First-principles data

Calculations on RuB in Immm, No. 71 with PBEsol+DMFT yield an electronic heat capacity coefficient γ of 1.588 mJ/(mol K²).